Computed values

Q: What does r2SCAN give for W7Co6 (R-3m, No. 166)?
A: The interband ε2 (3 eV) is 24 and the interband ε2 (5 eV) is 14.

Q: What does r2SCAN give for Zn2MnN3 (Cmc2_1, No. 36)?
A: The mean spins with what they induce (Mn) is 2 μB.

Q: What does r2SCAN give for ordered PbSi0.5Ge1.5 (Cm, No. 8) (at a pressure of 4 GPa)?
A: The lowest optical phonon at the zone centre (negative if imaginary) is 36.75 cm⁻¹.

Measurements on BiSb2 (R-3m) find a density of 7.864 g/cm³ (282.85 K, specific gravity of Bi-Sb alloy).
Task: estimate the r2SCAN+rVV10 result for BiSb2 (Cm, No. 8).
Answer: shear modulus 22.2 GPa, Young's modulus 55.7 GPa, Poisson ratio 0.25, density 7.73 g/cm³, hydrostatic bulk modulus 33.7 GPa and universal anisotropy index 2.8

Q: What does r2SCAN+rVV10 give for RbCdSnBr5 (C2/c, No. 15)?
A: The electrons per atom (filled shells, Sn 5p) is 1.4, the electrons per atom (filled shells, Br 4p) is 5.5 and the band centre from the valence band top (filled shells, Br 4p) is -2.46 eV.

Q: What does PET-OMat-S (machine-learned potential) give for Nb2Cu5Al (Pmmm)?
A: The bulk modulus is 142 GPa.

Task: estimate the r2SCAN result for Ca4MnN4 (Pnma, No. 62).
Answer: shear modulus 40.7 GPa, Young's modulus 102 GPa, Poisson ratio 0.26, density 3.08 g/cm³, hydrostatic bulk modulus 67.1 GPa and universal anisotropy index 0.57

Task: estimate the vdW-DF-cx result for PtNiTe4 (P2/m).
Answer: density of states within about 0.2 eV of the Fermi level 0.501 states/eV per atom

Q: What does r2SCAN give for HfNbO4 (I4_1md, No. 109)?
A: The mean phonon frequency is 332 cm-1, the Debye temperature of the mean phonon frequency is 637 K, the widest phonon gap is 0 cm-1, the zero point energy is 61.7 meV/atom and the isochoric specific heat at 298 K is 0.352 J/(g K).

Task: estimate the r2SCAN+rVV10 result for Rh (001) deposited on Al2O3 (100) (β-gallia type) (remark: this method failed a lab check: a work of adhesion's change between two substrates).
Answer: work of separation 0.940 J/m², work of adhesion (at most twice the metal's surface energy) 0.944 J/m² and contact angle 134 degrees

Q: What does r2SCAN with HSE06 band edges give for interstitial Ge in Sr3GeO5 (P4/ncc) (remark: further charges may be stable)?
A: The transition level above valence band (-1/-2) is 3.94 eV.

Q: What does r2SCAN+U give for Ba2NiIrO6 (Fm-3m, No. 225) (absolute temperature 300 K)?
A: The frequency below which heat is carried in 100 nm grains (50%) is 80 cm-1 and the frequency below which heat is carried in 100 nm grains (90%) is 175 cm-1.